We ran r²SCAN on Cu2MgSn3S8 (R-3m, #166) and found that its maximum polar LO phonon wavenumber is 364 cm⁻¹.
We ran r2SCAN and r2SCAN+rVV10 on GaSeS (P1, #1) and found that its maximum polar LO phonon wavenumber is 421 cm⁻¹.
We ran r²SCAN on La4N2Se2S (C2/m, #12) and found that its maximum polar LO phonon wavenumber is 599 cm⁻¹.
When lanthanum cobalt manganese oxide (La2CoMnO6) (R-3, #148) is calculated with PBEsol+U, the maximum polar LO phonon wavenumber is 646 cm⁻¹.
When orthorhombic lead bismuth niobate is calculated with r²SCAN, the maximum polar LO phonon wavenumber is 883 cm⁻¹.
When BiCrO4 (Cmcm, #63) is calculated with r2SCAN+U and HSE06 (remark: has imaginary modes), the maximum polar LO phonon wavenumber is 987 cm⁻¹.
When bismuth tellurium chloride (BiTeCl) (P63mc, #186) is calculated with r2SCAN and r2SCAN+rVV10, the maximum polar LO phonon wavenumber is 191 cm⁻¹.
When Y3Cu3Sb4 (I-43d) is calculated with r²SCAN, the maximum polar LO phonon wavenumber is 204 cm⁻¹.
We ran r2SCAN and r2SCAN+rVV10 on ScSiSe3 (R-3, #148) and found that its maximum polar LO phonon wavenumber is 438 cm⁻¹.
We ran r²SCAN on double perovskite Sr2CaWO6 (P21/c, #14) and found that its maximum polar LO phonon wavenumber is 729 cm⁻¹.
When lithiowodginite (LiTa3O8) is calculated with r²SCAN, the maximum polar LO phonon wavenumber is 908 cm⁻¹.
We ran PBEsol+U on bismuth iron oxide (BiFeO3) (R3m, #160) and found that its maximum polar LO phonon wavenumber is 623 cm⁻¹.
When H-type lanthanum pyrosilicate (P-1, #2) is calculated with r²SCAN, the maximum polar LO phonon wavenumber is 1060 cm⁻¹.
We ran r2SCAN+U and HSE06 on Sr2Ti6O13 (C2/m) and found that its maximum polar LO phonon wavenumber is 920 cm⁻¹.
We ran r²SCAN on Ca2ZrS4 (Pbam, #55) and found that its maximum polar LO phonon wavenumber is 368 cm⁻¹.
We ran r²SCAN on Zr2Pd2GaBi (I-42d, #122) and found that its maximum polar LO phonon wavenumber is 225 cm⁻¹.